Computed values

r²SCAN gives the (10-13) Ti3W2B4C3 surface (P-6m2, No. 187) an E_surf of 3.14 J m⁻².
r²SCAN gives the (10-1) Sr2Cu2HfS5 surface (C2/m, No. 12) (top layer Cu, then S) an E_surf of 0.35 J m⁻².
r²SCAN gives the (201) OsGe surface (P2_13, No. 198) (remark: perhaps lowered by a distortion) an E_surf of 1.86 J m⁻².
r2SCAN+rVV10 predicts that the (110) AgGaSe2 surface (Pmn2_1, No. 31) (top layer Ag, then Se) has an E_surf of 0.42 J m⁻².